{"formula": "Ag2GaAlS4", "sg": "I-4", "xc": "GGA-PBEsol", "lowest zone-center optical phonon frequency (negative if imaginary) [1/cm]": 35.13, "orientationally averaged electronic relative permittivity εr,∞": 6.782, "phonon thermal conductivity along the c-axis at 300 K [W m⁻¹ K⁻¹]": 1.118, "orientationally averaged refractive index in the long-wavelength limit": 2.604}
{"formula": "HgMgSe2", "sg": "I-42d, tetragonal", "case": "+2% [001] uniaxial strain", "xc": "LDA", "lowest zone-center optical phonon frequency (negative if imaginary) [1/cm]": 19.20}
{"formula": "Bi2GeSnTe5", "sg": "R3m, rhombohedral", "xc": "rVV10", "lowest zone-center optical phonon frequency (negative if imaginary) [1/cm]": 22.23}
{"formula": "As3Ga2N3Sb4", "sg": "Pmm2, orthorhombic", "case": "using the Ga2Al4N3As3 cell parameters", "xc": "HSE", "lowest zone-center optical phonon frequency (negative if imaginary) [1/cm]": -197.2}
{"formula": "La2O2Sb", "sg": "I4/mmm, tetragonal", "xc": "SevenNet-l3i5 (machine-learned potential)", "lowest zone-center optical phonon frequency (negative if imaginary) [1/cm]": 68.55}
{"formula": "rock-salt InSe", "sg": "Fm-3m", "case": "+1% uniaxial strain along [001]", "xc": "LDA", "lowest zone-center optical phonon frequency (negative if imaginary) [1/cm]": 91.06}
{"formula": "ZrFeRhGa", "sg": "F-43m", "case": "+1.5% biaxial strain in the (001) plane, other dimensions held", "xc": "GGA-PBEsol", "lowest zone-center optical phonon frequency (negative if imaginary) [1/cm]": 177.7}
{"formula": "GaPSiTe", "sg": "P3m1", "xc": "PET-OMat-S+D3(BJ) (machine-learned potential)", "lowest zone-center optical phonon frequency (negative if imaginary) [1/cm]": 68.23}